First-principles data

face-centered cubic copper; MACE-MPA-0 (machine-learned potential); cell volume V (4 atoms): 48.22 Å³
RaBe(PO₄)F (Cc, monoclinic); r2SCAN meta-GGA; cell volume V (Z = 4): 417.0 Å³
K₂PtTe₂ (Immm, orthorhombic); HSE06 hybrid DFT; cell volume V: 329.2 Å³; number of formula units Z: 2
bcc elemental rubidium; DFT (PBEsol); cell volume V (2 atoms): 169.8 Å³
orthorhombic disilver sulfate; r²SCAN+D4; cell volume V: 754.3 Å³; number of atoms in the cell: 56
Sb₂AgTe₄ (P3m1, trigonal); DFT-LDA; cell volume V: 212.9 Å³; number of atoms in the cell: 7; volume per atom: 30.41 Å³
BaTiSe₃ (barium titanium selenide) (P3m1, trigonal); DFT (PBEsol); cell volume V (5 atoms): 131.1 Å³
Ge₃Sn (P-3m1, trigonal); DFT (PBEsol); cell volume V: 205.6 Å³; number of formula units Z: 2
SrCaHgGe (I-4m2); HSE06 hybrid DFT; cell volume V (Z = 2): 223.8 Å³; volume per atom: 27.98 Å³
Mg₁₉SiN₁₀S₂ (P6₃/mmc, hexagonal); r2SCAN meta-GGA; cell volume V (64 atoms): 887.0 Å³
Ta5Fe6GeSb4 (P1); r2SCAN meta-GGA; cell volume V: 260.2 Å³; number of atoms in the cell: 16
Li₂CrTiS₄ (P2/m, monoclinic); r2SCAN meta-GGA; cell volume V: 128.2 Å³; number of atoms in the cell: 8
BaGa₂Se₄ (Cccm, orthorhombic); BEEF-vdW; cell volume V: 858.5 Å³; number of atoms in the cell: 28
LiBaGe2 (Pnma); r2SCAN meta-GGA; cell volume V (Z = 4): 411.0 Å³
Ti₃Ta₂S₇ (P3m1, trigonal); r²SCAN+D4; cell volume V: 209.3 Å³; number of formula units Z: 1
CdMg₄S₃Te₂ (Imm2, orthorhombic); PET-OMAD-S (machine-learned potential); cell volume V (20 atoms): 534.4 Å³; volume per atom: 26.72 Å³